{"formula": "GdNiAl", "sg": "P-62m", "xc": "r2SCAN", "density [g/cm³]": 7.35, "cohesive energy [eV/atom]": 4.63, "states at Fermi level [per eV per atom]": 0.62}